Calculated properties

crystal	symmetry	system	method	remark	hole effective mass mh* harmonically averaged over directions [m_e]
C₁₀H₁₂O₈	P1̄, #2	at p = 1.5 GPa	rVV10	doubtful	4.764